DFT results

compound & space group & theory & relative energy E$_{rel}$ (reference: Pmn21 structure) [meV per atom] \\
\hline
BeZnSe2 & Pmc21 & PBEsol+D3 & 1.01 \\